{"compound": "WSSe monolayer (Se side down) in contact with AuIn₂(111)", "method": "r²SCAN+rVV10 with HSE06 band edges", "remark": "this method failed a lab check: a barrier's change between two contacts, against spectra", "n-type Schottky barrier [eV]": 0.835, "p-type Schottky barrier [eV]": 1.10}
{"compound": "ScMgB", "space_group": "R-3m", "method": "DFT-r2SCAN", "Fermi-level density of states [per eV per atom]": 0.66}
{"compound": "Mg₁₄CoGa", "space_group": "Amm2", "method": "DFT-r2SCAN", "average QTAIM charge of Co [e]": -3.70, "average QTAIM charge of Ga [e]": -2.79}
{"compound": "cubic Cu₃B₇O₁₃Br", "method": "DFT-HSE06", "largest sphere-integrated Cu moment magnitude [Bohr magnetons]": 0.80}